DFT results

Q: What does HSE06 with r²SCAN's spin-orbit shift give for 1L-InSe/1L-PbI$_{2}$?
A: The theoretical lower sheet's gap is 2.54 eV and the theoretical upper sheet's gap is 2.39 eV.

Q: What does HSE06 with r²SCAN's spin-orbit shift give for PtSSe on WSeS?
A: The theoretical lower sheet's gap is 1.90 eV and the theoretical upper sheet's gap is 2.11 eV.